First-principles data

r²SCAN+DMFT at 600 K with a fixed double counting run on TiFeNi6 (P4/mmm, No. 123), double counting: fixed, kelvin: 600 finished: spectral weight on magnetic ions normalised to the total at the poorer edge of the DMFT energy gap, assigned 0 if there is no gap or a broad band sets it = 0.00 %
r2SCAN meta-GGA run on KNi2In9 (P6/mmm, No. 191) finished: total magnetic moment per atom = 0.00 Bohr magnetons per atom
r²SCAN+rVV10 run on YRhBi2 (I4/mmm, No. 139) finished: electric field gradient Vzz at Y = -1.70 ×10²¹ V/m², asymmetry parameter of the electric field gradient at Y = 0.00, electric field gradient Vzz at Rh = -1.67 ×10²¹ V/m², asymmetry parameter of the electric field gradient at Rh = 0.00
r2SCAN meta-GGA run on BaSrLa4Ca2O10 (I422) finished: mean atomic volume = 16.5 Å³/atom
r²SCAN+U run on LiV2(PO4)(P2O7) (C2) finished: VBM offset between the two spin channels = 1.74 eV, energy of the other spin channel's band edge above the conduction band minimum = 1.30 eV
r2SCAN meta-GGA run on Zn3(AsO4)2 (P21/c, No. 14), (001) slab, a half-occupied layer of Zn termination above O, from the bulk band edges finished: surface electron affinity (EA) = 4.32 eV
r²SCAN+rVV10 run on GaP(110) (F-43m) grown on AlAs(110) (F-43m) finished: work of separation = 2.00 J/m^2, closest atomic contact across the interface = 2.37 angstrom, interface dipole energy = 0.14 eV
r2SCAN meta-GGA run on Ra3Bi2O6 (I4/mmm, No. 139) finished: E_form = -2.11 eV per atom
r2SCAN meta-GGA run on Y2Pt4Al3Ge (P-4m2, No. 115) finished: ρλ along the worst axis = 70.4 ×10⁻¹⁶ Ω m²
HSE06 hybrid DFT run on SiTe2 (Pa-3), -1.6% uniaxial strain along [111] finished: D(E) averaged from about 0.4 eV below to about 0.4 eV above EF = 0.466 states/eV per atom
r2SCAN meta-GGA run on SrZn2 (Imma, No. 74) finished: ρλ along the worst axis = 20.6 ×10⁻¹⁶ Ω m²
r2SCAN meta-GGA run on La2YIr (Pnma, No. 62) finished: mean atomic volume = 30.4 Å³/atom
r²SCAN+rVV10 run on a-Si21.1Al12Sr3.3O63.6 (remark: a learned potential made the glass; this method failed its lab check; its conductivities tend to be low) finished: Allen-Feldman thermal conductivity at 600 K = 1.11 W/(m K)
LAK run on FeGe2 (I4/mcm) finished: D(E) averaged from about 0.2 eV below to about 0.2 eV above EF = 0.330 states/eV per atom, spin polarization near the Fermi level = 12.96 %, largest atomic spin magnetic moment = 2.275 μB; vs experiment: ordered moment = 1 μB (for Fe, 4.2 K, approximate)
r2SCAN meta-GGA run on SrNiUSe3 (Cmcm, No. 63) finished: E_form = -1.54 eV per atom
r2SCAN meta-GGA run on Hf2Cu2Sn (Cmmm, No. 65) finished: shear modulus = 54.4 GPa, elastic modulus = 143 GPa, Poisson ratio (ν) = 0.31, D_calc = 11.4 g/cm^3, bulk modulus B = 125 GPa, elastic anisotropy index Aᵁ = 0.99
r2SCAN meta-GGA run on SrInAl (Ima2) finished: electronic density of states at the Fermi level N(EF) = 0.22 per eV per atom
r2SCAN meta-GGA run on Ti2MnPt (P4/mmm, No. 123) finished: ε″ (interband, 0.5 eV) = 18, ε″ (interband, 0.75 eV) = 15, ε″ (interband, 1 eV) = 25, ε″ (interband, 1.25 eV) = 27, ε″ (interband, 1.5 eV) = 27, ε″ (interband, 2 eV) = 27
r²SCAN+rVV10 run on IrO2(100) (P42/mnm) grown on YScO3(100) (Pnma) finished: minimum distance across the interface d_min = 1.95 angstrom, interface dipole potential = 2.01 eV
HSE06 hybrid DFT run on Sr2NBr (P63/mmc, No. 194) finished: calculated band gap Eg = 2.97 eV
r²SCAN+rVV10 run on La2CoPtO6 (P21/c, No. 14), Vac_La^{×}, 40-atom supercell, elemental reference states (remark: doubtful: it includes the strain energy of another functional's geometry) finished: formation energy = 10.30 eV
rVV10 run on MnNiGe (P63/mmc, No. 194), AFM ↑↓↑↓ finished: largest atomic spin magnetic moment = 2.892 μB, E − E(FM start) = 84.71 meV per Mn atom
r2SCAN meta-GGA run on Sc2Ru3Si5 (Ibam, No. 72) finished: E_form = -0.81 eV per atom
r2SCAN meta-GGA run on LaMg2Pd (Cmcm, No. 63) finished: a-axis plasma energy = 4.1 eV, ħω_p,b = 2.1 eV, c-axis plasma frequency = 3.1 eV